First-principles data

- tetragonal Pd5GeP (#123): r²SCAN states at the Fermi level 0.41 per eV per atom
- TlSnO3 (Pm-3m): r2SCAN+rVV10 volume 13.3 Å³ per atom
- monoclinic Ag2MnSiSe4 (#7): r²SCAN bulk modulus 52 GPa
- rhombohedral Y6AsO12 (#148): r²SCAN (remark: may be too low, without LO-TO splitting) highest phonon frequency 656 cm-1
- CoSn (P6/mmm): r²SCAN magnetic moment 0.00 μB per atom
- monoclinic Mn24Ni5 (#5): r²SCAN magnetic moment 0.00 μB per atom
- tetragonal V4MoMn5 (#123): r²SCAN log moment slope with log volume 2.15, hydrostatic bulk modulus 95.8 GPa
- monoclinic Fr2Na3I2Cl3 (#8): r²SCAN bulk modulus 14 GPa
- orthorhombic CsNiUTe3 (#63): r2SCAN+rVV10 sizes of spin moments (with spin-orbit coupling, Ni) 0.82 μB, sizes of spin moments (with spin-orbit coupling, U) 2.01 μB
- TlCuPu2S4 (Cmcm): r²SCAN mean Bader charge (Tl) 0.66 e, mean Bader charge (Cu) 0.47 e, mean Bader charge (Pu) 1.79 e, mean Bader charge (S) -1.18 e
- triclinic Cu3Fe4V6O24 (#1): r2SCAN+U and HSE06 electronic permittivity 4.64, ionic permittivity 10.2, refractive index 2.15, birefringence 0.115, reflectance below the gap 0.134, electronic polarisability 60.1 Å³ per formula unit
- InGaAlN3 (P3m1), +2% uniaxial strain along [0001]: r²SCAN volume 12.6 Å³ per atom